Simulation summary

r²SCAN run on TaPdAu4 in C2/m finished: interband ε2 (0.5 eV) = 48, interband ε2 (0.75 eV) = 33, interband ε2 (1 eV) = 25, interband ε2 (1.25 eV) = 23, interband ε2 (1.5 eV) = 25, interband ε2 (2 eV) = 19
r²SCAN run on TiW2Mn in F-43m finished: interband ε2 (3 eV) = 18, interband ε2 (5 eV) = 16
r²SCAN run on RhPdAuBi in F-43m finished: interband ε2 (3 eV) = 13, interband ε2 (5 eV) = 8.7
r²SCAN run on hexagonal AuInSc in P63/mmc finished: interband ε2 (0.5 eV) = 55, interband ε2 (0.75 eV) = 17, interband ε2 (1 eV) = 16, interband ε2 (1.25 eV) = 19, interband ε2 (1.5 eV) = 22, interband ε2 (2 eV) = 18